DFT results

According to r2SCAN+rVV10, cubic Ba₂MgWO₆(100) deposited on orthorhombic YCuS₂(100) has a W_sep of 0.916 J m⁻², a shortest nearest-neighbor distance across the interface of 2.25 Å and an interface dipole potential of -2.02 eV.